At the DFT (r2SCAN) level, vanadium dioxide (P2₁/c, monoclinic) shows a cell volume (Z = 4) of 131.8 Å³ and a volume per atom of 10.98 Å³. According to DFT (r2SCAN), ZrNbAlC (P-3m1) has a cell volume of 127.5 Å³ and a number of atoms in the cell of 8.